First-principles data

Within r2SCAN, Hf3Zr2Pt3 (space group P63/mcm) is found to have a bare conduction-electron plasma energy E$_p$ of 2.58 eV, a minimum unscreened plasma energy over polarizations of 1.61 eV, a lowest-energy plasmon of 14.78 eV, an α$_s$ (opaque sample) of 45 %, a light transmittance τ$_v$ of a 10 nm layer of 23 % and an energy width ΔE of the hyperbolic window of 0.00 eV. Within r2SCAN, MgCu2Ga (space group P63/mmc) is found to have a bare conduction-electron plasma energy E$_p$ of 7.22 eV, a minimum unscreened plasma energy over polarizations of 5.59 eV, a lowest-energy plasmon of 13.94 eV, a Q$_{LSP}$ (−ε′/ε″) at 633 nm of 0.13, an α$_s$ (opaque sample) of 30 % and a light transmittance τ$_v$ of a 10 nm layer of 19 %. Within r2SCAN, KPtSn$_3$ (space group I4mm) is found to have a bare conduction-electron plasma energy E$_p$ of 4.21 eV, a minimum unscreened plasma energy over polarizations of 3.99 eV, a lowest-energy plasmon of 12.12 eV, a Q$_{LSP}$ (−ε′/ε″) at 633 nm of 0.45, an α$_s$ (opaque sample) of 39 % and a light transmittance τ$_v$ of a 10 nm layer of 35 %. Mn$_2$Hg$_5$ (space group P4/mbm) was studied in r2SCAN, where its bare conduction-electron plasma energy E$_p$ equals 4.28 eV, its minimum unscreened plasma energy over polarizations equals 3.42 eV, its lowest-energy plasmon equals 7.58 eV, its Q$_{LSP}$ (−ε′/ε″) at 633 nm equals 0.46, its α$_s$ (opaque sample) equals 29 % and its light transmittance τ$_v$ of a 10 nm layer equals 16 %. PdPt9Cu2 (space group P4/mmm) was studied in r2SCAN, where its bare conduction-electron plasma energy E$_p$ equals 5.61 eV, its minimum unscreened plasma energy over polarizations equals 5.16 eV, its Q$_{LSP}$ (−ε′/ε″) at 633 nm equals 0.95, its α$_s$ (opaque sample) equals 22 %, its light transmittance τ$_v$ of a 10 nm layer equals 19 % and its energy width ΔE of the hyperbolic window equals 0.00 eV. BaIn2Sn3 (space group P6/mmm) was studied in r2SCAN, where its bare conduction-electron plasma energy E$_p$ equals 6.92 eV, its minimum unscreened plasma energy over polarizations equals 5.71 eV, its lowest-energy plasmon equals 10.94 eV, its Q$_{LSP}$ (−ε′/ε″) at 633 nm equals 1.1, its α$_s$ (opaque sample) equals 21 % and its light transmittance τ$_v$ of a 10 nm layer equals 22 %. Within r2SCAN, NbV$_2$C$_2$ (space group R-3m) is found to have a bare conduction-electron plasma energy E$_p$ of 4.76 eV, a minimum unscreened plasma energy over polarizations of 4.70 eV, a lowest-energy plasmon of 23.21 eV, an α$_s$ (opaque sample) of 42 %, a light transmittance τ$_v$ of a 10 nm layer of 21 % and an energy width ΔE of the hyperbolic window of 0.00 eV. La$_4$GePS$_2$ (space group P2/m) was studied in r2SCAN+rVV10, where its bare conduction-electron plasma energy E$_p$ equals 3.28 eV, its lowest-energy plasmon equals 11.83 eV, its α$_s$ (opaque sample) equals 67 %, its light transmittance τ$_v$ of a 10 nm layer equals 55 %, its energy width ΔE of the hyperbolic window equals 0.00 eV and its absorptive part ε$_2$ of the interband dielectric function averaged from 800 to 2500 nm equals 4.7. Hf$_4$Ni$_2$S (space group C2/m) was studied in r2SCAN, where its bare conduction-electron plasma energy E$_p$ equals 3.34 eV, its minimum unscreened plasma energy over polarizations equals 2.42 eV, its lowest-energy plasmon equals 18.60 eV, its Q$_{LSP}$ (−ε′/ε″) at 633 nm equals 0.06, its α$_s$ (opaque sample) equals 45 % and its light transmittance τ$_v$ of a 10 nm layer equals 28 %. Within r2SCAN, TiMnSn (space group P6$_3$/mmc) is found to have a bare conduction-electron plasma energy E$_p$ of 4.24 eV, a minimum unscreened plasma energy over polarizations of 3.40 eV, a lowest-energy plasmon of 16.04 eV, an α$_s$ (opaque sample) of 48 %, a light transmittance τ$_v$ of a 10 nm layer of 26 % and an energy width ΔE of the hyperbolic window of 0.00 eV. Within r2SCAN, V$_3$Ru$_5$ (space group Pbam) is found to have a bare conduction-electron plasma energy E$_p$ of 3.43 eV, a minimum unscreened plasma energy over polarizations of 3.07 eV, a lowest-energy plasmon of 10.98 eV, an α$_s$ (opaque sample) of 34 %, a light transmittance τ$_v$ of a 10 nm layer of 6 % and an energy width ΔE of the hyperbolic window of 0.00 eV. Within r2SCAN+rVV10, Cs$_3$Ag$_2$I$_7$ (space group I4/mmm) is found to have a bare conduction-electron plasma energy E$_p$ of 2.15 eV, a minimum unscreened plasma energy over polarizations of 0.31 eV, a lowest-energy plasmon of 11.19 eV, an α$_s$ (opaque sample) of 75 %, a light transmittance τ$_v$ of a 10 nm layer of 92 % and an energy width ΔE of the hyperbolic window of 0.50 eV. Within r2SCAN, TiNbGa (space group P63/mmc) is found to have a bare conduction-electron plasma energy E$_p$ of 3.40 eV, a minimum unscreened plasma energy over polarizations of 2.91 eV, a lowest-energy plasmon of 18.39 eV, an α$_s$ (opaque sample) of 42 %, a light transmittance τ$_v$ of a 10 nm layer of 17 % and an energy width ΔE of the hyperbolic window of 0.00 eV. Within r2SCAN, Ni$_4$IrPd (space group P4/mmm) is found to have a bare conduction-electron plasma energy E$_p$ of 5.95 eV, a minimum unscreened plasma energy over polarizations of 4.91 eV, a Q$_{LSP}$ (−ε′/ε″) at 633 nm of 0.93, an α$_s$ (opaque sample) of 25 %, a light transmittance τ$_v$ of a 10 nm layer of 21 % and an energy width ΔE of the hyperbolic window of 0.00 eV. AgSeS (space group R3m) was studied in r2SCAN, where its bare conduction-electron plasma energy E$_p$ equals 4.75 eV, its minimum unscreened plasma energy over polarizations equals 4.56 eV, its lowest-energy plasmon equals 4.50 eV, its width Δ(ħω) of the transparency band above the plasmon equals 0.00 eV, its Q$_{LSP}$ (−ε′/ε″) at 633 nm equals 0.25 and its α$_s$ (opaque sample) equals 50 %. AgAuIn$_2$ (space group Amm2) was studied in r2SCAN, where its bare conduction-electron plasma energy E$_p$ equals 7.60 eV, its minimum unscreened plasma energy over polarizations equals 7.30 eV, its lowest-energy plasmon equals 10.31 eV, its Q$_{LSP}$ (−ε′/ε″) at 633 nm equals 1.2, its α$_s$ (opaque sample) equals 18 % and its light transmittance τ$_v$ of a 10 nm layer equals 18 %. Hf$_2$Ni (space group I4/mcm) was studied in r2SCAN, where its bare conduction-electron plasma energy E$_p$ equals 2.12 eV, its minimum unscreened plasma energy over polarizations equals 1.99 eV, its Q$_{LSP}$ (−ε′/ε″) at 633 nm equals 0.34, its α$_s$ (opaque sample) equals 35 %, its light transmittance τ$_v$ of a 10 nm layer equals 23 % and its absorptive part ε$_2$ of the interband dielectric function averaged from 800 to 2500 nm equals 69. Within r2SCAN, Ta$_4$SnGeC$_2$ (space group P-6m2) is found to have a bare conduction-electron plasma energy E$_p$ of 4.77 eV, a minimum unscreened plasma energy over polarizations of 3.73 eV, a lowest-energy plasmon of 20.98 eV, a Q$_{LSP}$ (−ε′/ε″) at 633 nm of 0.05, an α$_s$ (opaque sample) of 41 % and a light transmittance τ$_v$ of a 10 nm layer of 25 %. Within r2SCAN, Ca$_6$Zn$_5$Al (space group Cmmm) is found to have a bare conduction-electron plasma energy E$_p$ of 4.73 eV, a minimum unscreened plasma energy over polarizations of 4.48 eV, a lowest-energy plasmon of 11.60 eV, a Q$_{LSP}$ (−ε′/ε″) at 633 nm of 0.11, an α$_s$ (opaque sample) of 31 % and a light transmittance τ$_v$ of a 10 nm layer of 34 %. Within r2SCAN, Ba$_4$Mg$_3$In (space group P4/mmm) is found to have a bare conduction-electron plasma energy E$_p$ of 3.24 eV, a minimum unscreened plasma energy over polarizations of 2.58 eV, a lowest-energy plasmon of 8.54 eV, a Q$_{LSP}$ (−ε′/ε″) at 633 nm of 0.22, an α$_s$ (opaque sample) of 41 % and a light transmittance τ$_v$ of a 10 nm layer of 37 %. Within r2SCAN, Mg2Rh3Al (space group Cmmm) is found to have a bare conduction-electron plasma energy E$_p$ of 6.32 eV, a minimum unscreened plasma energy over polarizations of 6.13 eV, a lowest-energy plasmon of 17.89 eV, a Q$_{LSP}$ (−ε′/ε″) at 633 nm of 0.26, an α$_s$ (opaque sample) of 35 % and a light transmittance τ$_v$ of a 10 nm layer of 32 %. Within r2SCAN, TiPd3Pt4 (space group I4/mmm) is found to have a bare conduction-electron plasma energy E$_p$ of 4.19 eV, a minimum unscreened plasma energy over polarizations of 2.73 eV, a Q$_{LSP}$ (−ε′/ε″) at 633 nm of 0.48, an α$_s$ (opaque sample) of 29 %, a light transmittance τ$_v$ of a 10 nm layer of 15 % and an energy width ΔE of the hyperbolic window of 0.00 eV. Within r2SCAN, TaMoIr$_2$ (space group I4/mmm) is found to have a bare conduction-electron plasma energy E$_p$ of 7.32 eV, a minimum unscreened plasma energy over polarizations of 6.76 eV, a lowest-energy plasmon of 13.71 eV, an α$_s$ (opaque sample) of 37 %, a light transmittance τ$_v$ of a 10 nm layer of 13 % and an energy width ΔE of the hyperbolic window of 0.00 eV. Within r2SCAN, Ca$_5$LaZn$_6$ (space group Cmmm) is found to have a bare conduction-electron plasma energy E$_p$ of 3.88 eV, a minimum unscreened plasma energy over polarizations of 3.77 eV, a lowest-energy plasmon of 11.55 eV, a Q$_{LSP}$ (−ε′/ε″) at 633 nm of 0.46, an α$_s$ (opaque sample) of 33 % and a light transmittance τ$_v$ of a 10 nm layer of 35 %. HfCo$_2$Ni (space group P4/mmm) was studied in r2SCAN, where its bare conduction-electron plasma energy E$_p$ equals 3.95 eV, its lowest-energy plasmon equals 15.81 eV, its α$_s$ (opaque sample) equals 45 %, its light transmittance τ$_v$ of a 10 nm layer equals 12 %, its energy width ΔE of the hyperbolic window equals 0.00 eV and its absorptive part ε$_2$ of the interband dielectric function averaged from 800 to 2500 nm equals 19. La$_2$IrIn (space group Cmcm) was studied in r2SCAN, where its bare conduction-electron plasma energy E$_p$ equals 3.30 eV, its minimum unscreened plasma energy over polarizations equals 2.08 eV, its lowest-energy plasmon equals 12.00 eV, its Q$_{LSP}$ (−ε′/ε″) at 633 nm equals 0.06, its α$_s$ (opaque sample) equals 46 % and its light transmittance τ$_v$ of a 10 nm layer equals 38 %. Within r2SCAN, Ba2Au3Sb (space group Fmmm) is found to have a bare conduction-electron plasma energy E$_p$ of 2.82 eV, a minimum unscreened plasma energy over polarizations of 1.05 eV, a lowest-energy plasmon of 8.60 eV, a Q$_{LSP}$ (−ε′/ε″) at 633 nm of 0.09, an α$_s$ (opaque sample) of 54 % and a light transmittance τ$_v$ of a 10 nm layer of 42 %. Y$_6$In$_2$O (space group Fm-3m) was studied in r2SCAN, where its bare conduction-electron plasma energy E$_p$ equals 2.27 eV, its lowest-energy plasmon equals 12.92 eV, its Q$_{LSP}$ (−ε′/ε″) at 633 nm equals 0.09, its α$_s$ (opaque sample) equals 48 %, its light transmittance τ$_v$ of a 10 nm layer equals 31 % and its absorptive part ε$_2$ of the interband dielectric function averaged from 800 to 2500 nm equals 27. Within r2SCAN, Ni6GaAl (space group P4/mmm) is found to have a bare conduction-electron plasma energy E$_p$ of 4.12 eV, a minimum unscreened plasma energy over polarizations of 3.97 eV, a lowest-energy plasmon of 18.73 eV, a Q$_{LSP}$ (−ε′/ε″) at 633 nm of 0.52, an α$_s$ (opaque sample) of 33 % and a light transmittance τ$_v$ of a 10 nm layer of 19 %. La2MgCu2 (space group P4/mbm) was studied in r2SCAN, where its bare conduction-electron plasma energy E$_p$ equals 3.31 eV, its lowest-energy plasmon equals 11.36 eV, its Q$_{LSP}$ (−ε′/ε″) at 633 nm equals 0.69, its α$_s$ (opaque sample) equals 37 %, its light transmittance τ$_v$ of a 10 nm layer equals 38 % and its energy width ΔE of the hyperbolic window equals 0.00 eV. Within r2SCAN, EuAg$_4$Sb$_2$ (space group R-3m) is found to have a bare conduction-electron plasma energy E$_p$ of 2.81 eV, a minimum unscreened plasma energy over polarizations of 2.70 eV, a lowest-energy plasmon of 10.79 eV, an α$_s$ (opaque sample) of 55 %, a light transmittance τ$_v$ of a 10 nm layer of 24 % and an energy width ΔE of the hyperbolic window of 0.00 eV. WNi$_2$Rh (space group I-4m2) was studied in r2SCAN, where its bare conduction-electron plasma energy E$_p$ equals 4.52 eV, its α$_s$ (opaque sample) equals 39 %, its light transmittance τ$_v$ of a 10 nm layer equals 11 %, its energy width ΔE of the hyperbolic window equals 0.00 eV and its absorptive part ε$_2$ of the interband dielectric function averaged from 800 to 2500 nm equals 36.